Calculated properties

When LaNbSn3 (P63/mmc) is calculated with r²SCAN, the volume of the conventional unit cell is 259.9 Å³ and the number of atoms in the cell is 10. When Al$_4$CuIr$_2$ (R$\bar{3}$m, #166) is calculated with GGA-PBEsol, the volume of the conventional unit cell (hexagonal axes) is 305.7 Å³ and the number of formula units Z is 3. When ordered Mg$_{0.5}$Hg$_{0.5}$S (P4/mmm, #123) is calculated with revPBE+D3(BJ), the volume of the conventional unit cell is 76.50 Å³ and the number of atoms in the cell is 4. When Nb3W2Mo4 (P-3m1) is calculated with r2SCAN-L, the volume of the conventional unit cell (Z = 1) is 148.6 Å³ and the volume per atom is 16.51 Å³. When KBiS2 (P-3m1) is calculated with GGA-PBEsol, the volume of the conventional unit cell is 107.1 Å³ and the number of formula units Z is 1. When Mg2RhB6 (C2/m) is calculated with r²SCAN, the volume of the conventional unit cell is 173.3 Å³, the number of formula units Z is 2 and the volume per atom is 9.630 Å³. We ran DFT-LDA on Na2CO3 (C2/m) and found that its volume of the conventional unit cell (24 atoms) is 254.3 Å³. When PtTe$_5$ (P$\bar{3}$m1, #164) is calculated with r2SCAN+D4, the volume of the conventional unit cell (12 atoms) is 347.6 Å³. When CoNi$_2$P$_2$S$_2$Zn$_2$ (Amm2, #38) is calculated with r2SCAN+rVV10, the volume of the conventional unit cell (Z = 16) is 2225 Å³ and the volume per atom is 15.45 Å³. When ordered PbZr$_{0.5}$Ti$_{0.5}$O$_3$ (P4/mmm, #123) is calculated with revPBE, the volume of the conventional unit cell (10 atoms) is 138.4 Å³ and the volume per atom is 13.84 Å³. When half-Heusler BiCoZr is calculated with CHGNet 0.3.0 (machine-learned potential), the volume of the conventional unit cell (12 atoms) is 244.7 Å³ and the volume per atom is 20.39 Å³. When InBN2 (P-4m2) is calculated with MS2, the volume of the conventional unit cell is 39.52 Å³ and the number of formula units Z is 1. When InGa2Sb3 (Cc) is calculated with r2SCAN+rVV10, the volume of the conventional unit cell (Z = 4) is 728.9 Å³. We ran r2SCAN+rVV10 on Ba4Bi2N (I4/mmm) and found that its volume of the conventional unit cell (14 atoms) is 522.5 Å³. When B2 MgSc (Pm-3m) is calculated with GGA-PBEsol, the volume of the conventional unit cell (Z = 1) is 45.11 Å³. When ScZr3 (Pmm2) is calculated with r²SCAN, the volume of the conventional unit cell (Z = 1) is 94.51 Å³. When Ba$_2$HSb (P4/nmm, #129) is calculated with r2SCAN+rVV10, the volume of the conventional unit cell (Z = 2) is 253.2 Å³. When HfInRu$_2$ (Immm, #71) is calculated with BEEF-vdW, the volume of the conventional unit cell is 136.1 Å³, the number of formula units Z is 2 and the volume per atom is 17.02 Å³. We ran PET-MAD-S 1.6 (machine-learned potential) on CoNi$_2$Si$_3$Zr$_3$ (P3m1, #156) and found that its volume of the conventional unit cell is 149.1 Å³, its number of atoms in the cell is 9 and its volume per atom is 16.57 Å³. When LuGeO3 (P41212) is calculated with r²SCAN, the volume of the conventional unit cell (40 atoms) is 522.8 Å³. We ran HSE on HfN$_4$ScZr$_2$ (P2/m, #10) and found that its volume of the conventional unit cell (Z = 1) is 93.03 Å³. When inyoite (CaB$_3$O$_3$(OH)$_5$·4H$_2$O) is calculated with r2SCAN+rVV10, the volume of the conventional unit cell is 938.4 Å³ and the number of atoms in the cell is 116. When MoVFeO7 (R-3) is calculated with r2SCAN+U, the volume of the conventional unit cell (hexagonal axes, 60 atoms) is 1058 Å³. When B$_6$InN$_4$P$_3$ (Imm2, #44) is calculated with r²SCAN, the volume of the conventional unit cell (28 atoms) is 266.1 Å³ and the volume per atom is 9.504 Å³.